Computed values

InGaAsSb in Pmm2, No. 25; SevenNet-0 (machine-learned potential); unit cell volume: 119.2 Å³; number of formula units Z: 1